DFT results

cooperite (PtS) was studied in DFT-r2SCAN, where its Cv (T = 50 K) equals 12.0 J/(mol K), its Cv (T = 100 K) equals 23.2 J/(mol K), its Cv (T = 200 K) equals 37.2 J/(mol K), its Cv (T = 298 K) equals 43.2 J/(mol K), its Cv (T = 600 K) equals 48.0 J/(mol K) and its Cv (T = 1000 K) equals 49.2 J/(mol K). As measured, it has a heat capacity of 10.37 cal/(mol K) (298 K). Within DFT-r2SCAN, NaGaCr2O8 in C2/m, no. 12 is found to have a Cv (T = 50 K) of 38 J/(mol K), a Cv (T = 100 K) of 98 J/(mol K), a Cv (T = 200 K) of 175 J/(mol K), a Cv (T = 298 K) of 216 J/(mol K), a Cv (T = 600 K) of 269 J/(mol K) and a Cv (T = 1000 K) of 287 J/(mol K). MgMnN2 in R-3m, no. 166 was studied in DFT-r2SCAN, where its Cv (T = 50 K) equals 2.4 J/(mol K), its Cv (T = 100 K) equals 16.4 J/(mol K), its Cv (T = 200 K) equals 50.0 J/(mol K), its Cv (T = 298 K) equals 70.0 J/(mol K), its Cv (T = 600 K) equals 90.8 J/(mol K) and its Cv (T = 1000 K) equals 96.4 J/(mol K). PrCuS2 in P21/c, no. 14 was studied in DFT-r2SCAN, where its Cv (T = 50 K) equals 30.0 J/(mol K), its Cv (T = 100 K) equals 61.2 J/(mol K), its Cv (T = 200 K) equals 86.0 J/(mol K), its Cv (T = 298 K) equals 93.2 J/(mol K), its Cv (T = 600 K) equals 98.0 J/(mol K) and its Cv (T = 1000 K) equals 99.2 J/(mol K). Within DFT-r2SCAN, MgHgSi2As4 in I-4 is found to have a Cv (T = 50 K) of 56.8 J/(mol K), a Cv (T = 100 K) of 108.0 J/(mol K), a Cv (T = 200 K) of 160.8 J/(mol K), a Cv (T = 298 K) of 180.0 J/(mol K), a Cv (T = 600 K) of 194.4 J/(mol K) and a Cv (T = 1000 K) of 197.6 J/(mol K). Within DFT-r2SCAN, GdZnAsO in P4/nmm, no. 129 is found to have a Cv (T = 50 K) of 28.8 J/(mol K), a Cv (T = 100 K) of 57.6 J/(mol K), a Cv (T = 200 K) of 81.2 J/(mol K), a Cv (T = 298 K) of 90.0 J/(mol K), a Cv (T = 600 K) of 97.2 J/(mol K) and a Cv (T = 1000 K) of 98.8 J/(mol K). BaAs2O6 in P-31m, no. 162 was studied in DFT-r2SCAN, where its Cv (T = 50 K) equals 26.1 J/(mol K), its Cv (T = 100 K) equals 60.3 J/(mol K), its Cv (T = 200 K) equals 119.7 J/(mol K), its Cv (T = 298 K) equals 158.4 J/(mol K), its Cv (T = 600 K) equals 203.4 J/(mol K) and its Cv (T = 1000 K) equals 216.0 J/(mol K). RbAuTe in Pmma, no. 51 was studied in r2SCAN+rVV10, where its Cv (T = 50 K) equals 49.8 J/(mol K), its Cv (T = 100 K) equals 65.4 J/(mol K), its Cv (T = 200 K) equals 72.0 J/(mol K), its Cv (T = 298 K) equals 73.5 J/(mol K), its Cv (T = 600 K) equals 74.4 J/(mol K) and its Cv (T = 1000 K) equals 74.7 J/(mol K). BaMgSnSb2 in Cmc21 was studied in r2SCAN+rVV10, where its Cv (T = 50 K) equals 65.5 J/(mol K), its Cv (T = 100 K) equals 99.5 J/(mol K), its Cv (T = 200 K) equals 117.0 J/(mol K), its Cv (T = 298 K) equals 121.0 J/(mol K), its Cv (T = 600 K) equals 124.0 J/(mol K) and its Cv (T = 1000 K) equals 124.5 J/(mol K). Ba2CoSi2O7 in C2/c, no. 15 was studied in r2SCAN+U, where its Cv (T = 50 K) equals 49 J/(mol K), its Cv (T = 100 K) equals 107 J/(mol K), its Cv (T = 200 K) equals 175 J/(mol K), its Cv (T = 298 K) equals 216 J/(mol K), its Cv (T = 600 K) equals 269 J/(mol K) and its Cv (T = 1000 K) equals 287 J/(mol K). Mg2VO3 in P-3m1, no. 164 was studied in r2SCAN+U, where its Cv (T = 50 K) equals 3.6 J/(mol K), its Cv (T = 100 K) equals 27.6 J/(mol K), its Cv (T = 200 K) equals 83.4 J/(mol K), its Cv (T = 298 K) equals 112.2 J/(mol K), its Cv (T = 600 K) equals 138.6 J/(mol K) and its Cv (T = 1000 K) equals 145.8 J/(mol K). ScIn2AlO6 in R3, no. 146 was studied in DFT-r2SCAN, where its Cv (T = 50 K) equals 20 J/(mol K), its Cv (T = 100 K) equals 64 J/(mol K), its Cv (T = 200 K) equals 144 J/(mol K), its Cv (T = 298 K) equals 188 J/(mol K), its Cv (T = 600 K) equals 231 J/(mol K) and its Cv (T = 1000 K) equals 242 J/(mol K). Within DFT-r2SCAN, Na3LiP2O7 in C2221, no. 20 is found to have a Cv (T = 50 K) of 42 J/(mol K), a Cv (T = 100 K) of 104 J/(mol K), a Cv (T = 200 K) of 181 J/(mol K), a Cv (T = 298 K) of 225 J/(mol K), a Cv (T = 600 K) of 286 J/(mol K) and a Cv (T = 1000 K) of 308 J/(mol K). Ta2O5 in Cmcm, no. 63 was studied in DFT-r2SCAN, where its Cv (T = 50 K) equals 23.1 J/(mol K), its Cv (T = 100 K) equals 56.0 J/(mol K), its Cv (T = 200 K) equals 101.5 J/(mol K), its Cv (T = 298 K) equals 128.1 J/(mol K), its Cv (T = 600 K) equals 158.9 J/(mol K) and its Cv (T = 1000 K) equals 168.7 J/(mol K). Experimentally, Ta2O5 (phase not stated) has a heat capacity of 135 J/(mol K) (300 K, crystalline material). Within r2SCAN+U, Ca2Mn(PO4)2·2H2O in P-1, no. 2 is found to have a Cv (T = 50 K) of 34 J/(mol K), a Cv (T = 100 K) of 114 J/(mol K), a Cv (T = 200 K) of 218 J/(mol K), a Cv (T = 298 K) of 281 J/(mol K), a Cv (T = 600 K) of 374 J/(mol K) and a Cv (T = 1000 K) of 420 J/(mol K). Within DFT-r2SCAN, Sb3O4Cl in P2/c, no. 13 is found to have a Cv (T = 50 K) of 49.6 J/(mol K), a Cv (T = 100 K) of 96.8 J/(mol K), a Cv (T = 200 K) of 144.8 J/(mol K), a Cv (T = 298 K) of 167.2 J/(mol K), a Cv (T = 600 K) of 189.6 J/(mol K) and a Cv (T = 1000 K) of 196.0 J/(mol K).